DFT results

When trigonal CoIrOs [P3m1] is calculated with PBEsol, the density is 18.85 g/cm³ and the states at Fermi level is 0.95 per eV per atom.
We ran r²SCAN+rVV10 on rhombohedral Ni₃O₆U [R3̄] and found that its density is 7.50 g/cm³ and its cohesive energy is 5.77 eV/atom.